DFT results

AlBAs2 [C2/m] by rev-vdW-DF2 → volume of the conventional unit cell (Z = 4) 295.0 Å³, volume per atom 18.44 Å³
tetragonal In5As4Sb [I-4] by PET-OMat-S (machine-learned potential) → volume of the conventional unit cell 618.9 Å³, number of formula units Z 2
ZnO [F-43m] by DFT (r2SCAN) → volume of the conventional unit cell 94.40 Å³, number of atoms in the cell 8
monoclinic Cu12Y3CaBa8O24 [C2/m] by r2SCAN+U → volume of the conventional unit cell (96 atoms) 1418 Å³